Crystal & Space group & Case & Functional & Remark & Result \\
\hline
GaN & - & F–F complex (Fᵢ–Fᵢ) & r2SCAN & the host may rearrange around F_i–F_i(0) & metastable acceptor ionization energy (0/-1) 0.64 eV \\
tetragonal La₃Zn₂Ga & P4/mmm & - & PBEsol & - & lowest ω_opt(Γ) (< 0 if imaginary) 62.80 cm^-1 \\
hexagonal HfCu₂ & P6/mmm & (0001) plane strained biaxially by +2.25%, remaining dimensions unchanged & HSEsol & - & lowest ω_opt(Γ) (< 0 if imaginary) 111.6 cm^-1 \\
monoclinic Sc₃AsS₂Se₄ & Cm & - & rVV10 & - & average volume per atom 23.4 Å³/atom \\
orthorhombic BaP₄Te₂ & Pnma & Se on the P site (SeP), Wyckoff 4c, x = 0.1, y = 0.25, z = 0.67, in the chemical potential limit that most favors the defect & r2SCAN+rVV10 with HSE06 band edges & further charges may be stable & defect formation energy E^f for a mid-gap Fermi level 1.25 eV \\
orthorhombic SrTiSi₂O₇ & Cmcm & - & r2SCAN & - & E_above_hull 13 meV/atom; cohesive energy Ec 6.46 eV per atom; ρ 3.68 g/cm3 \\
Ba2BiGeS5 & Cmc21 & - & r2SCAN+rVV10 & - & unsigned quadrupole coupling constant (QCC) of Ge 36.6 MHz; highest nuclear quadrupole resonance frequency of germanium 6.02 MHz \\
tetragonal Ti₅B₂Se & I4/mcm & - & r2SCAN & - & EFG tensor eigenvalue Vzz for B 0.39 ×10²¹ V/m²; boron electric field gradient (EFG) asymmetry parameter 0.45; unsigned quadrupole coupling constant (QCC) of B 0.387 MHz; highest nuclear quadrupole resonance frequency of boron 0.200 MHz; EFG tensor eigenvalue Vzz for Se 7.36 ×10²¹ V/m²; selenium electric field gradient (EFG) asymmetry parameter 0.00 \\
rhombohedral Mg₃WO₆ & R3̄ & missing W atom (VW), site multiplicity 3, Wyckoff letter b, coordinates 0, 0, 0.5 & HSE06 & - & (+4/+3) defect level above the top of the valence band 1.22 eV; (+4/+3) defect level below the bottom of the conduction band 3.59 eV; (-2/-5) defect level above the top of the valence band 3.35 eV; (-2/-5) defect level below the bottom of the conduction band 1.46 eV; (-5/-6) defect level above the top of the valence band 4.04 eV; (-5/-6) defect level below the bottom of the conduction band 0.77 eV \\
Al2O3 & C2/m & Zn migration by the interstitial mechanism, θ-phase, charge 0 & r2SCAN & - & migration barrier Em in the [0 1 0] direction 0.48 eV; (1 0 0) in-plane migration barrier (upper bound) 2.44 eV; upper bound to the energy barrier for migration in three dimensions 3.04 eV \\
Ba8SrPt4 & C2/m & - & r2SCAN & metallic, and in good metals electrons carry most of the heat & bulk-to-shear modulus ratio 2.20; P-wave velocity VP 2.35 km s⁻¹; transverse wave speed cT 1.25 km s⁻¹; mean acoustic wave velocity 1.40 km s⁻¹; Debye temperature 116 K; minimum lattice thermal conductivity κ_min 0.21 W/m-K \\
trigonal ReSn₂S₂Se₄ & P3m1 & - & HSE06 & - & DOS near EF (about ±0.2 eV) 0.173 states/eV per atom \\